First-principles data

Ba2Bi2O5 (space group Pbam, #55), element: O, temperature: 1200, vacancies: 2 / PET-MAD corrected by r²SCAN+U, by classical dynamics (remark: from a line fitted to a curved Arrhenius plot) / Arrhenius activation energy of oxygen diffusivity with 2% of oxygen sites unoccupied from MD simulations using a DFT-corrected machine-learning potential: 0.99 eV